DFT results

Calculations on Ca3Pd4Si4 (space group Immm) with DFT-r2SCAN yield an energy above hull of 18 meV/atom, a cohesive energy of 4.57 eV/atom, a states at Fermi level of 0.40 per eV per atom, an unenhanced Sommerfeld coefficient of 10.3 mJ/(mol K²) and a density of 5.15 g/cm³.

Calculations on amorphous germanium-antimony-selenium (31 at.% Ge, 14 at.% Sb and 55 at.% Se) with r2SCAN+rVV10 (remark: a learned potential made the glass) yield a vibrational entropy at 300 K of 5.00 k_B per atom and a zero-point energy of 25.3 meV/atom.

Calculations on La2Co2In (space group Cmmm) (double counting: fixed, bands: r2scan, kelvin: 600) with r2SCAN+DMFT at 600 K with a fixed double counting yield a magnetic ions' share of the states at the poorer edge of the gap by DMFT, taken as 0 if there is no gap or a wide band sets it of 0.00 % and an electronic heat capacity coefficient by DMFT of 15 mJ/(mol K²).

Calculations on LaCeGeSi (space group Amm2) with DFT-r2SCAN yield an energy above hull of 21 meV/atom, a cohesive energy of 4.95 eV/atom, a states at Fermi level of 0.63 per eV per atom, an unenhanced Sommerfeld coefficient of 5.96 mJ/(mol K²) and a density of 6.15 g/cm³.

Calculations on La8MgNi2Al (space group Imm2) with DFT-r2SCAN yield an energy above hull of 16 meV/atom, a cohesive energy of 4.05 eV/atom, a states at Fermi level of 1.11 per eV per atom, an unenhanced Sommerfeld coefficient of 31.4 mJ/(mol K²) and a density of 6.01 g/cm³.

With r2SCAN+rVV10, we obtain for BaSb2O4 (space group C2/m) an isochoric heat capacity (50 K) of 41.3 J/(mol K), an isochoric heat capacity (100 K) of 80.5 J/(mol K), an isochoric heat capacity (200 K) of 123.2 J/(mol K), an isochoric heat capacity (298 K) of 144.2 J/(mol K), an isochoric heat capacity (600 K) of 165.2 J/(mol K) and an isochoric heat capacity (1000 K) of 170.8 J/(mol K).

Calculations on Th3CO4 (space group R-3m) with r2SCAN, harmonic yield a ratio of the lowest phonon gap's upper edge to its lower (1 if there is no gap) by r2SCAN of 1.04, a zero-point energy by r2SCAN of 51.7 meV per atom and a vibrational entropy at 298 K by r2SCAN of 196.0 J/(mol K).

Calculations on Ta4N5 (space group I4/m) with DFT-r2SCAN yield an energy above hull of 52 meV/atom, a cohesive energy of 7.47 eV/atom, a states at Fermi level of 0.16 per eV per atom, an unenhanced Sommerfeld coefficient of 3.42 mJ/(mol K²), a density of 13.12 g/cm³ and a formation energy with spin-orbit coupling of -1.260 eV/atom.

With DFT-r2SCAN, we obtain for Rb (space group I41/amd) an energy above hull of 61 meV/atom, a cohesive energy of 0.69 eV/atom, a states at Fermi level of 0.88 per eV per atom, an unenhanced Sommerfeld coefficient of 2.08 mJ/(mol K²) and a density of 1.46 g/cm³. In the lab, Rb (Im-3m) shows a Sommerfeld coefficient of 2.41 mJ/(mol K²) (low-temperature calorimetry). In the lab, Rb (bcc, Im-3m) shows a cohesive energy of 20.5 kcal/mol (sublimation enthalpy). In the lab, Rb (body-centered cubic, Im-3m) shows a density of 1.532 g/cm³.

Calculations on Sc5MgGa3 (space group P63/mcm) with DFT-r2SCAN yield an energy above hull of 7 meV/atom, a cohesive energy of 3.91 eV/atom, a states at Fermi level of 0.54 per eV per atom, an unenhanced Sommerfeld coefficient of 11.34 mJ/(mol K²) and a density of 4.22 g/cm³.

Calculations on NbV2Rh (space group Ama2) with DFT-r2SCAN yield an energy above hull of 48 meV/atom, a cohesive energy of 5.60 eV/atom, a states at Fermi level of 0.57 per eV per atom, an unenhanced Sommerfeld coefficient of 5.36 mJ/(mol K²) and a density of 8.43 g/cm³.

With PBEsol+DMFT, we obtain for Zr2MnRh (space group P4/mmm) an electronic heat capacity coefficient γ of 3.068 mJ/(mol K²).

With PBEsol+DMFT, we obtain for Y5ScFe2O2 (space group Amm2) an electronic heat capacity coefficient γ of 21.60 mJ/(mol K²).

Calculations on NbRh2 (space group Cmmm) with DFT-r2SCAN yield an energy above hull of 0.0 meV/atom, a cohesive energy of 6.32 eV/atom, a states at Fermi level of 0.57 per eV per atom, an unenhanced Sommerfeld coefficient of 4.02 mJ/(mol K²) and a density of 11.08 g/cm³.

With PBEsol+DMFT, we obtain for WMo2Ga (space group P42/mmc) an electronic heat capacity coefficient γ of 4.504 mJ/(mol K²).

Calculations on Mg4RhAg (space group P4/mmm) with DFT-r2SCAN yield an energy above hull of 12 meV/atom, a cohesive energy of 2.81 eV/atom, a states at Fermi level of 0.27 per eV per atom, an unenhanced Sommerfeld coefficient of 3.78 mJ/(mol K²) and a density of 4.74 g/cm³.

Calculations on ScRh3P2 (space group C2/m) with DFT-r2SCAN yield an energy above hull of 46 meV/atom, a cohesive energy of 5.59 eV/atom, a states at Fermi level of 0.28 per eV per atom, an unenhanced Sommerfeld coefficient of 4.02 mJ/(mol K²) and a density of 7.84 g/cm³.

Calculations on Ca2Ag3Ge2 (space group C2/m) with DFT-r2SCAN yield an energy above hull of 106 meV/atom, a cohesive energy of 3.28 eV/atom, a states at Fermi level of 0.27 per eV per atom, an unenhanced Sommerfeld coefficient of 4.41 mJ/(mol K²) and a density of 6.15 g/cm³.

With r2SCAN+rVV10, we obtain for La3PtSe2 (space group Immm) an energy above hull of 45 meV/atom, a cohesive energy of 5.92 eV/atom, a states at Fermi level of 0.82 per eV per atom, an unenhanced Sommerfeld coefficient of 11.64 mJ/(mol K²), a density of 7.50 g/cm³ and a formation energy with spin-orbit coupling of -1.878 eV/atom.

Calculations on Zn4Ga2O7 (space group P63/mmc) with r2SCAN, harmonic yield a ratio of the lowest phonon gap's upper edge to its lower (1 if there is no gap) by r2SCAN of 1.03, a zero-point energy by r2SCAN of 63.5 meV per atom and a vibrational entropy at 298 K by r2SCAN of 264 J/(mol K).

With DFT-r2SCAN, we obtain for Sr2Si5N8 (space group Pmn21) an isochoric heat capacity (50 K) of 30 J/(mol K), an isochoric heat capacity (100 K) of 80 J/(mol K), an isochoric heat capacity (200 K) of 165 J/(mol K), an isochoric heat capacity (298 K) of 228 J/(mol K), an isochoric heat capacity (600 K) of 320 J/(mol K) and an isochoric heat capacity (1000 K) of 351 J/(mol K).

With r2SCAN, harmonic, we obtain for Nb3Sb (space group Pm-3n) a ratio of the lowest phonon gap's upper edge to its lower (1 if there is no gap) by r2SCAN of 1, a zero-point energy by r2SCAN of 31.7 meV per atom and a vibrational entropy at 298 K by r2SCAN of 126.4 J/(mol K).

Calculations on TaNbFe2Co2Ga2 (space group P-4m2) with PBEsol+DMFT yield an electronic heat capacity coefficient γ of 47.000 mJ/(mol K²).

Calculations on ReOs (space group Pmma) with DFT-r2SCAN yield a mean linear thermal expansion coefficient at 300 K of 4.985 10⁻⁶/K, a mean Grüneisen parameter at 300 K of 2.235, a heat capacity at constant pressure at 300 K of 48.94 J/(mol K) and an entropy at 298.15 K of 67.64 J/(mol K).

With DFT-r2SCAN, we obtain for Mn4AuZnN2 (space group Amm2) an energy above hull of 64 meV/atom, a cohesive energy of 3.84 eV/atom, a states at Fermi level of 0.24 per eV per atom, an unenhanced Sommerfeld coefficient of 4.56 mJ/(mol K²), a density of 8.57 g/cm³ and a formation energy with spin-orbit coupling of -0.424 eV/atom.

With DFT-r2SCAN, we obtain for AuBe5-type HfNi5 a vibrational entropy (50 K) of 14.4 J/(mol K), a vibrational entropy (100 K) of 57.0 J/(mol K), a vibrational entropy (200 K) of 132.6 J/(mol K), a vibrational entropy (298 K) of 186.0 J/(mol K), a vibrational entropy (600 K) of 286.2 J/(mol K) and a vibrational entropy (1000 K) of 361.8 J/(mol K).

Calculations on CsNiNp2S4 (space group Cmcm) with DFT-r2SCAN yield an energy above hull of 18 meV/atom, a cohesive energy of 4.95 eV/atom, a states at Fermi level of 0.35 per eV per atom, an unenhanced Sommerfeld coefficient of 6.56 mJ/(mol K²), a density of 6.61 g/cm³ and a formation energy with spin-orbit coupling of -1.673 eV/atom.

Calculations on CaPd12B4 (space group Im-3) with DFT-r2SCAN yield an energy above hull of 68 meV/atom, a cohesive energy of 4.79 eV/atom, a states at Fermi level of 0.31 per eV per atom, an unenhanced Sommerfeld coefficient of 12.4 mJ/(mol K²) and a density of 9.39 g/cm³.

With DFT-r2SCAN, we obtain for LiLaSi (space group P-62m) an energy above hull of 0.0 meV/atom, a cohesive energy of 4.01 eV/atom, a states at Fermi level of 0.03 per eV per atom, an unenhanced Sommerfeld coefficient of 0.18 mJ/(mol K²) and a density of 4.08 g/cm³.

Calculations on GdYV2O8 (space group I-4m2) with DFT-r2SCAN yield a vibrational entropy (50 K) of 14 J/(mol K), a vibrational entropy (100 K) of 59 J/(mol K), a vibrational entropy (200 K) of 157 J/(mol K), a vibrational entropy (298 K) of 239 J/(mol K), a vibrational entropy (600 K) of 413 J/(mol K) and a vibrational entropy (1000 K) of 557 J/(mol K).

Calculations on Ti10CrSb5 (space group I422) with DFT-r2SCAN yield an energy above hull of 18 meV/atom, a cohesive energy of 4.44 eV/atom, a states at Fermi level of 0.78 per eV per atom, an unenhanced Sommerfeld coefficient of 29.4 mJ/(mol K²), a density of 6.51 g/cm³ and a formation energy with spin-orbit coupling of -0.497 eV/atom.

With DFT-r2SCAN, we obtain for ZrNi2B2 (space group I4/mmm) an energy above hull of 29 meV/atom, a cohesive energy of 6.14 eV/atom, a states at Fermi level of 0.55 per eV per atom, an unenhanced Sommerfeld coefficient of 6.45 mJ/(mol K²) and a density of 7.43 g/cm³.